First-principles data

| formula | symmetry | case | method | surface energy [J/m²] |
|---|---|---|---|---|
| Cu2ZnGeTe3S | Cm | (100) surface | r2SCAN | 0.38 |
| (011̄8)-oriented LaHf₃N₄ surface | R3̄m, rhombohedral | - | r2SCAN | 1.41 |